Ru2IrZn6Pd3 (space group Cmmm) by PBEsol → volume of the conventional unit cell (Z = 2) 322.7 Å³, volume per atom 13.45 Å³
CaPb<sub>2</sub>TeO<sub>6</sub> (space group #15) by r²SCAN → volume of the conventional unit cell (Z = 4) 575.6 Å³
HfS3 (space group P21/m) by HSE06+D3 → volume of the conventional unit cell 164.5 Å³, number of atoms in the cell 8
CaCoCrWSe<sub>6</sub> (space group #2) by r²SCAN → volume of the conventional unit cell (80 atoms) 1752 Å³
Ba<sub>2</sub>Ni<sub>2</sub>Sn (space group #15) by r²SCAN → volume of the conventional unit cell (20 atoms) 512.0 Å³
La<sub>2</sub>Ru<sub>3</sub>PtGe<sub>4</sub> (space group #115) by r²SCAN → volume of the conventional unit cell (Z = 1) 189.0 Å³, volume per atom 18.90 Å³
ordered HgSi<sub>0.25</sub>Ge<sub>0.75</sub> (space group #25) by PET-MAD-S 1.6 (machine-learned potential) → volume of the conventional unit cell 214.1 Å³, number of atoms in the cell 8
gallium(III) sulfide (space group #36) by r2SCAN+rVV10 → volume of the conventional unit cell (Z = 4) 424.2 Å³
Mg<sub>2</sub>Cd<sub>4</sub>S<sub>4</sub>TeSe (space group #8) by PBEsol → volume of the conventional unit cell 626.6 Å³, number of atoms in the cell 24
Eu2Nb2O7 (space group C2/m) by r²SCAN → volume of the conventional unit cell (Z = 2) 379.9 Å³, volume per atom 17.27 Å³
SnGe5S2Te4 (space group Cm) by r²SCAN → volume of the conventional unit cell 643.3 Å³, number of formula units Z 2, volume per atom 26.80 Å³
Pb<sub>2</sub>AlNbO<sub>6</sub> (space group #38) by MACE-MPA-0 (machine-learned potential) → volume of the conventional unit cell (20 atoms) 260.0 Å³
Rb2CaCl2Br2 (space group I4/mmm) by r²SCAN → volume of the conventional unit cell 494.1 Å³, number of formula units Z 2, volume per atom 35.29 Å³
α-Ti (space group P63/mmc) by PBE → volume of the conventional unit cell (2 atoms) 34.88 Å³
Ni<sub>3</sub>PdGeSi<sub>3</sub> (space group #6) by PET-OMat-S (machine-learned potential) → volume of the conventional unit cell (8 atoms) 106.1 Å³, volume per atom 13.27 Å³
Au1 Ca2 N1 Sr1 (space group P4/mmm) by PET-OMAD-S (machine-learned potential) → volume of the conventional unit cell (Z = 1) 116.3 Å³
CaCu5-type lanthanum pentanickel (space group #191) by LDA → volume of the conventional unit cell (6 atoms) 79.76 Å³
Mo2CrRuN4 (space group P-3m1) by r²SCAN → volume of the conventional unit cell 76.01 Å³, number of atoms in the cell 8
In<sub>3</sub>Al<sub>2</sub>B<sub>3</sub>N<sub>8</sub> (space group #25) by PBE+D3(BJ) → volume of the conventional unit cell 212.0 Å³, number of formula units Z 1
Zr<sub>3</sub>Fe<sub>8</sub>Ga (space group #160) by r²SCAN → volume of the conventional unit cell (hexagonal axes, 36 atoms) 515.5 Å³
B2 TiOs by rev-vdW-DF2 → volume of the conventional unit cell 29.16 Å³, number of formula units Z 1
Ca<sub>2</sub>MgS<sub>3</sub> (space group #164) by r2SCAN+rVV10 → volume of the conventional unit cell (Z = 1) 125.8 Å³
TiGeO<sub>4</sub> (space group #119) by r²SCAN → volume of the conventional unit cell 132.4 Å³, number of formula units Z 2, volume per atom 11.03 Å³
Sc<sub>3</sub>Ni<sub>4</sub>Zn<sub>2</sub> (space group #12) by HSE06 → volume of the conventional unit cell 267.9 Å³, number of formula units Z 2, volume per atom 14.88 Å³